formula  symmetry  method  magnetization due to electron spin [T]  experiment
YTiCo11  Imm2  r2SCAN with spin–orbit coupling  1.26  YTiCo11 (I4/mmm): saturation magnetisation = 0.93 T (298 K, spontaneous magnetic polarisation Js)
BaCrSe2F  P21/m  r2SCAN with spin–orbit coupling  0.30  -
Sc4TiAu5  P4/mmm  r2SCAN with spin–orbit coupling  0.09  -
Hf2Co12Si7  P-6  r2SCAN with spin–orbit coupling  0.25  -
Ti3Fe4Ge2Si2  Immm  r2SCAN with spin–orbit coupling  0.59  -
Sr5Fe4MoO15  C2/m  r2SCAN with spin–orbit coupling  0.31  -
FePd4  I4/m  r2SCAN with spin–orbit coupling  0.74  -
Fe5Pt6Zn  C2/m  r2SCAN with spin–orbit coupling  1.26  -
HfCo4Sn  F-43m  r2SCAN with spin–orbit coupling  0.85  -
Ni8Ru  I4/mmm  r2SCAN with spin–orbit coupling  0.92  -
ordered FeSb1.5As0.5  Pm  r2SCAN with spin–orbit coupling  0.09  -
Cu2F3  P-1  r2SCAN with spin–orbit coupling  0.19  -